- tetragonal Cu3IrSc4 (space group P4/mmm, #123): r2SCAN+rVV10 unit cell volume 133.3 Å³, number of atoms in the cell 8